Simulation summary

According to r2SCAN+U, CuMnVO₄ (Cmcm, no. 63) (remark: with a line 93% as strong at 697 cm⁻¹) has a strongest infrared line of 799 cm⁻¹.

According to r2SCAN+rVV10, RbPrZnS3 (Cmcm) has a strongest infrared line of 169 cm⁻¹, a strength of the strongest infrared line of 719 km/mol per formula unit, a strength per volume of all the infrared lines of 12.01 km/mol per Å³, a share of the strongest infrared line in the strength of all of 37 % and a highest vibration at Γ, without the longitudinal shift of 320 cm⁻¹.